Simulation summary

* Pt₆GaGe (I-42m): rev-vdW-DF2 (remark: doubtful: it includes the strain energy of another functional's geometry) formation energy from the elements -0.3 eV/atom
* AlCrSbO₆ (P4₂nm), at 300 K: r2SCAN+U phonon thermal conductivity 18 W/mK, κL (isotopically pure) 18 W/mK, lattice thermal conductivity at a grain size of 100 nm 11 W/mK, phonon thermal diffusivity Dph 6.4 mm²/s, CV 2.88 MJ/(m³ K), Cv-weighted anharmonic phonon linewidth as % of frequency 0.94